DFT results

## AgCoF₃(101̄4) slab (R3̄c, #167), F-terminated, with AgCoF beneath, from the bulk band edges
r2SCAN+U results
surface electron affinity: 4.56 eV

## KLi₃PbO₄(120) slab (P1̄, #2), Li-terminated, with Li, Li and 3 O beneath, from the bulk band edges
r²SCAN results
surface electron affinity: 3.20 eV

## Ca₂WO₅(001) slab (C2, #5), O-terminated, with Ca beneath, from the bulk band edges
HSE results
surface electron affinity: 1.14 eV

## KTlI2 (R-3m), (11-20) surface, 4.9 Å film
r²SCAN results
surface electron affinity: 1.70 eV

## molybdenum nitride trichloride (MoNCl₃) (P1̄, #2), two-dimensional crystal, 2L
r2SCAN+rVV10 results
surface electron affinity: 6.06 eV

## vacancy-ordered double perovskite Rb2PdBr6 (Fm-3m), (110) surface, 7.3 Å film
HSE results
surface electron affinity: 5.21 eV

## MgCd₂ZnSe₄(001) slab (I4̄, #82), terminated by a half layer of CdZn, with 2 Se beneath, from the bulk band edges
HSE results
surface electron affinity: 4.52 eV

## calcium tantalum oxynitride (CaTaO₂N) (Pmc2₁, #26), (110) surface plane, terminated by O (out of Ca₂ON), with Ta, ON, Ca₂N (out of Ca₂ON) and O beneath, from the bulk band edges
HSE results
surface electron affinity: 1.65 eV